First-principles data

Calculations on Pb8 S3 Se5 [#47] with r²SCAN yield a unit-cell volume of 455.4 Å³ and a number of formula units Z of 1.
With r²SCAN, we obtain for Al1 Si1 Sr1 [#129] a unit-cell volume (Z = 2) of 144.4 Å³.
With r²SCAN, we obtain for O4 Si1 Ti1 [#216] a unit-cell volume (24 atoms) of 492.2 Å³.
Calculations on Fe1 Rh4 [#87] with r²SCAN (remark: not the ground state) yield a unit-cell volume (Z = 2) of 135.5 Å³ and a volume per atom of 13.55 Å³.
With r2SCAN+rVV10, we obtain for Co1 Pt1 Se4 [#1] a unit-cell volume of 457.6 Å³ and a number of atoms in the cell of 24.
Calculations on Al1 Cu2 In1 O4 [#12] with PET-MAD-S 1.6 (machine-learned potential) yield a unit-cell volume of 188.0 Å³ and a number of atoms in the cell of 16.
With HISS, we obtain for In4 Mg1 Pd2 Sr1 [#71] a unit-cell volume of 369.1 Å³ and a number of formula units Z of 2.
With r²SCAN, we obtain for Ge1 Nb1 Ru2 [#225] a unit-cell volume of 234.2 Å³ and a number of atoms in the cell of 16.
With r²SCAN, we obtain for Co1 Hf6 N4 [#63] a unit-cell volume of 587.0 Å³ and a number of atoms in the cell of 44.
With r²SCAN, we obtain for Li1 Rh1 [#187] a unit-cell volume of 26.34 Å³ and a number of atoms in the cell of 2.
With PBE, we obtain for orthorhombic FeS2 a unit-cell volume (6 atoms) of 81.75 Å³ and a volume per atom of 13.62 Å³.
With r²SCAN, we obtain for Hf2 Mn1 Pb2 [#139] a unit-cell volume (10 atoms) of 238.0 Å³ and a volume per atom of 23.80 Å³.
Calculations on B6 Hf1 Ta4 [#10] with SevenNet-0 (machine-learned potential) yield a unit-cell volume of 121.5 Å³ and a number of atoms in the cell of 11.
Calculations on Cd4S3Te [R3m] with r²SCAN yield a unit-cell volume (hexagonal axes) of 663.2 Å³, a number of formula units Z of 3 and a volume per atom of 27.63 Å³.
Calculations on Al1 Bi1 O6 Zn2 [#146] with r²SCAN yield a unit-cell volume (hexagonal axes, Z = 3) of 321.4 Å³.
Calculations on Au1 Ba1 Sc1 Se3 [#63] with r2SCAN+rVV10 yield a unit-cell volume of 599.3 Å³ and a number of atoms in the cell of 24.